First-principles data

We ran r2SCAN on rhombohedral Zr2MnZn3 in R-3m, No. 166 and found that its Zr-site Vzz is 3.21 ×10²¹ V/m², its EFG asymmetry parameter η at the Zr site is 0.00, its Zr quadrupolar coupling constant CQ (absolute value) is 13.7 MHz, its Zr NQR frequency ν_NQR (highest line) is 4.10 MHz, its Mn-site Vzz is 1.76 ×10²¹ V/m² and its EFG asymmetry parameter η at the Mn site is 0.00. When triclinic C9H21P in P-1, No. 2 is calculated with r2SCAN+rVV10, the P-site Vzz is -12.3 ×10²¹ V/m² and the EFG asymmetry parameter η at the P site is 0.06.